Simulation summary

monoclinic LuInO3 (No. 11) was studied in DD-RSH-CAM+SOC, where its computed smallest direct gap equals 5.318 eV.
Within r2SCAN, tetragonal ScZrAu4 (No. 123) is found to have an elastic constant (C11) of 178 GPa, an elastic constant (C12) of 141 GPa, an elastic constant (C13) of 105 GPa, an elastic constant (C33) of 277 GPa, an elastic constant (C44) of 62.2 GPa and an elastic constant (C66) of 98.5 GPa.
A disordered solid solution of Nb0.5V1.5CAs (No. 194) was studied in r2SCAN, where its mean nearest neighbour distances (Nb–C) equals 2.18 Å and its mean nearest neighbour distances (V–C) equals 2.09 Å.
Within r2SCAN, a dilute Mn solute in L12 Cu3Ag (Pm-3m) (remark: it replaces Ag) is found to have a heat of solution at saturation of -0.17 eV, a change of volume of -2.2 Å³ per solute atom and a solute moment of 4.0 μB.